Crystal  Space group  Method  Cell volume V (30 atoms) [Å³]  Volume per atom [Å³]
monoclinic ordered Hf0.4Zr0.6Se2  C2/m, no. 12  PET-OMAD-S (machine-learned potential)  635.0  21.17